Computed values

| Formula | Space group | Method | Unit-cell volume [Å³] | Number of atoms in the cell |
|---|---|---|---|---|
| PbGe₃Te₄ | Cmmm | GGA-PBE | 467.5 | 16 |